DFT results

Ta1 Te3 in P21/m, No. 11; r2SCAN+rVV10; overall nucleus-to-nucleus thickness of the 2D sheet 7.54 angstrom; interlayer spacing in the crystal 8.89 angstrom; nearest atom-pair distance across the interlayer gap 3.85 angstrom
KB5O6(OH)4·2H2O in Aea2; r2SCAN+rVV10; overall nucleus-to-nucleus thickness of the 2D sheet 5.62 angstrom; interlayer spacing in the crystal 5.54 angstrom; nearest atom-pair distance across the interlayer gap 1.67 angstrom
Y4P2Se in R-3m; r2SCAN+rVV10; overall nucleus-to-nucleus thickness of the 2D sheet 9.79 angstrom; relaxation strain of the exfoliated layer -0.2 %; interlayer spacing in the crystal 12.95 angstrom; nearest atom-pair distance across the interlayer gap 3.82 angstrom
SrNbP in P4/nmm; r2SCAN+rVV10; overall nucleus-to-nucleus thickness of the 2D sheet 6.07 angstrom; relaxation strain of the exfoliated layer 0.6 %; interlayer spacing in the crystal 10.15 angstrom; nearest atom-pair distance across the interlayer gap 4.79 angstrom
Br1 C1 Gd1 in C2/m, No. 12; r2SCAN+rVV10; overall nucleus-to-nucleus thickness of the 2D sheet 6.72 angstrom; relaxation strain of the exfoliated layer 0.0 %; interlayer spacing in the crystal 9.86 angstrom; nearest atom-pair distance across the interlayer gap 3.86 angstrom
Y6C2N in C2/m; r2SCAN+rVV10; overall nucleus-to-nucleus thickness of the 2D sheet 2.75 angstrom; interlayer spacing in the crystal 6.04 angstrom; nearest atom-pair distance across the interlayer gap 3.92 angstrom